Computed values

MgSnN2 (Pna21), wavelength: 470, thickness: 500, diameter: 20, bias: 1.2, gap: HSE06, bands: semilocal
functional: HSE06, with r²SCAN's spin-orbit correction
calculated bandgap of the photodiode absorber: 2.32 eV